Calculated properties

CdZnSb4 (space group P4_1) was studied in r2SCAN+rVV10, where its formation energy per atom equals 0.0 eV per atom.
Within PET-OMat-S (machine-learned potential), Mo2Cu3 (space group P4/nmm) is found to have a formation energy per atom of 0.2 eV per atom.
Within SevenNet-0 (machine-learned potential), Sc2SnN (space group R-3m) is found to have a formation energy per atom of -1.3 eV per atom.
Au3Pb (space group I4/mmm) was studied in r²SCAN, where its formation energy per atom equals 0.0 eV per atom.
Within r²SCAN, ScCuIn (space group P6_3/mmc) is found to have a formation energy per atom of -0.4 eV per atom.
BaRaCaTeO6 (space group F-43m) was studied in r²SCAN, where its formation energy per atom equals -2.6 eV per atom.
Cu8Mg4Ge4NTe15 (space group Cm) was studied in HSEsol, where its formation energy per atom equals -0.3 eV per atom.
Within r²SCAN, Mg4PtAu3 (space group P4/mmm) is found to have a formation energy per atom of -0.7 eV per atom.